Simulation summary

## Cs2TeCl4F2 (I4/mmm)
r2SCAN+rVV10 results
V/N: 28.9 Å^3/atom

## ZrGe2O6 (C2/c), F_O defect, 8f site at (0.13, 0.49, 0.95)
r2SCAN with HSE06 band edges results
remark: further charges may be stable
transition level ε(+/−) measured from the VBM: 3.99 eV
transition level ε(+/−) measured down from the CBM: 2.06 eV

## ZnHgS2 (I-42d)
r2SCAN results
remark: signs depend on the cell's orientation
piezoelectric constant d14: 11.7 pC/N
piezoelectric constant d36: 13.2 pC/N

## GaMnP2O8 (C2)
BEEF-vdW results
V/N: 14.4 Å^3/atom